Simulation summary

According to PET-OMAD-S (machine-learned potential), Li₂Al (#12) has a minimum optical phonon frequency ω_min at the Γ point (imaginary modes negative) of 57.48 cm^-1.